Calculated properties

With r2SCAN meta-GGA, we obtain for Ti8GeSi7 [P-1] a conventional cell volume of 476.2 Å³ and a number of formula units Z of 2. Calculations on KTlF2 [P21/m] with r2SCAN meta-GGA yield a unit cell volume of 161.8 Å³, a number of formula units Z of 2 and a volume per atom of 20.23 Å³. Calculations on CdCl2-type NiI2 [R-3m] with DFT-LDA yield a unit cell volume (hexagonal axes) of 224.6 Å³ and a number of atoms in the cell of 9. Calculations on BaAgO2 [P4/mmm] with r2SCAN meta-GGA yield a unit cell volume of 66.96 Å³, a number of atoms in the cell of 4 and a volume per atom of 16.74 Å³. Calculations on AgCu2SbTe4 [I-42m] with r2SCAN+SOC yield a unit cell volume of 473.9 Å³, a number of formula units Z of 2 and a volume per atom of 29.62 Å³. Calculations on NaCuO [I4/mmm] with r2SCAN meta-GGA yield a unit cell volume of 357.1 Å³ and a number of atoms in the cell of 24. Calculations on Hf2NbC3 [P-3m1] with DFT (PBEsol) yield a unit cell volume (6 atoms) of 70.69 Å³. With SevenNet-0 (machine-learned potential), we obtain for Hf2ZrGeO8 [R3m] a volume of the conventional unit cell (hexagonal axes, Z = 3) of 383.7 Å³.